First-principles data

r²SCAN+rVV10 predicts that Y3InTe6 [Cmc21] has a bulk elastic modulus of 45 GPa.

DFT-r2SCAN gives Sr2ZnGa3 intermetallic [Cm] an electron occupation of the 3d subshell per zinc atom of 10, a mean energy of the filled zinc 3d states measured from the Fermi level of -7.23 eV, an electron occupation of the 4s subshell per gallium atom of 1.3, a mean energy of the filled gallium 4s states measured from the Fermi level of -6.12 eV, an electron occupation of the 4p subshell per gallium atom of 2.7 and a mean energy of the filled gallium 4p states measured from the Fermi level of -2.12 eV.

r²SCAN with spin–orbit coupling gives the lead magnesium cadmium fluoride PbMgCd2F8 [P2/m] a spin splitting of the valence band of 0.00 meV, a valence-band spin-splitting coefficient α of 0.00 eV Å, a conduction-band spin splitting of 0.00 meV and a conduction band spin splitting parameter αc of 0.00 eV Å.

DFT-r2SCAN predicts that CrGa intermetallic [R-3m] has a ρλ figure of merit along the worst transport axis of 40.1 ×10⁻¹⁶ Ω m² and a transport spin polarization Pt of -20 %.

PET-MAD-S 1.6 (machine-learned potential) gives Ir3In intermetallic [Pm-3m] (using the Pt3In cell parameters) a lowest ω_opt(Γ) (< 0 if imaginary) of 26.04 cm-1.

SevenNet-0 (machine-learned potential) predicts that GdErB3C2 [Amm2] (SL with (m, n) = (1, 1)) has a formation enthalpy of -0.56 eV per atom.

r²SCAN+rVV10 predicts that C7H12O4 [C2] has a formation enthalpy of -0.45 eV per atom.

r²SCAN, intrinsic part, bands filled at 300 K gives the protactinium cadmium carbide Pa2CdC [P63/mmc] a spin-Hall conductivity (SHC) at the r²SCAN level of -13 ħ/e S/cm and a SHC for spin along the spin-current direction (r2SCAN) of 329 ħ/e S/cm.